At the DFT (r2SCAN) level, CaIrAs [P2_13, #198] shows a states at the Fermi level per eV per atom of its element (Ca 3d) of 0.12, a states at the Fermi level per eV per atom of its element (Ir 5d) of 0.23, a states at the Fermi level per eV per atom of its element (As 4s) of 0.011 and a states at the Fermi level per eV per atom of its element (As 4p) of 0.17.